DFT results

compound & space group & system & measured & method & remark & result \\
\hline
MoTiY$_{2}$O$_{8}$ & I$\bar{4}$ & - & - & r²SCAN & - & highest polar LO phonon frequency 888 cm^-1 \\
TiZn3Ga3 & R-3m & - & - & r²SCAN & - & imaginary part of the interband dielectric function at 0.5 eV 31; imaginary part of the interband dielectric function at 0.75 eV 42; imaginary part of the interband dielectric function at 1 eV 35; imaginary part of the interband dielectric function at 1.25 eV 24; imaginary part of the interband dielectric function at 1.5 eV 19; imaginary part of the interband dielectric function at 2 eV 25 \\
TiP-type MoC & - & - & MoC (hexagonal): Poisson's ratio = 0.204 & HSE06+D3 & - & isotropic modulus of rigidity 152 GPa; E$_{iso}$ 404 GPa; ν$_{iso}$ 0.331; C11 610 GPa; C12 186 GPa; C13 368 GPa \\
Lu$_4$Zr$_3$O$_{12}$ & P1 & vacancy on the oxygen sublattice, 1a (0.57, 0.12, 0.46) & - & r2SCAN with HSE06 band edges & further charges may be stable & PL FWHM (300 K, hole capture, initial charge +1) 0.69 eV \\
LiYPd$_2$P$_2$ & P$\bar{3}$m1 & - & - & r²SCAN & - & reflectivity (450 nm) 27 %; reflectivity (550 nm) 25 %; reflectivity (633 nm) 40 %; reflectivity (650 nm) 45 % \\
Sc3Co7Ni2 & R-3m & - & - & r²SCAN & - & ΔE$_f$ -0.23 eV/atom \\
AuTaH6 & R-3m & - & - & SevenNet-0 (machine-learned potential) & doubtful: it relaxed to a cell whose proportions differ from the given one's by over 8% & softest optical mode frequency at q = 0 (negative if unstable) -1052 cm^-1 \\
Nb$_2$S$_9$ & P$\bar{1}$ & at a temperature of 300 K & - & r2SCAN+rVV10 & - & lattice thermal conductivity along the a axis within a single 100 nm grain 1.9 W m⁻¹ K⁻¹; b-axis κ$_{ph}$ within one 100 nm crystallite 1.5 W m⁻¹ K⁻¹; κ$_L$ along c in a single 100 nm grain 1.6 W m⁻¹ K⁻¹ \\
NaCdClBr2 & P21/m & - & - & PBEsol & - & ΔE$_f$ -1.31 eV/atom \\
SnGeO$_4$ (1 1 0) surface & Cmmm & - & - & r2SCAN+rVV10 & from the mean of two faces 0.4 eV apart; about 0.7 eV less on a face of like energy & surface χ (semilocal DFT) 6.41 eV; surface semilocal ionization energy 8.26 eV \\
cubic LaPb$_3$ (100)/cubic Li$_3$Sb (110) interface & - & - & - & r2SCAN+rVV10 with HSE06 band edges & this method failed a lab check: a barrier's change between two metals on one substrate & Schottky barrier Φ$_n$ 0.233 eV; Schottky barrier Φ$_p$ 0.795 eV \\
Mg$_2$Ga$_2$Se$_2$S$_3$ & P$\bar{3}$m1 & - & - & r2SCAN+rVV10 & without LO-TO splitting & highest phonon wavenumber at q = 0 (without LO–TO splitting) 462 cm^-1 \\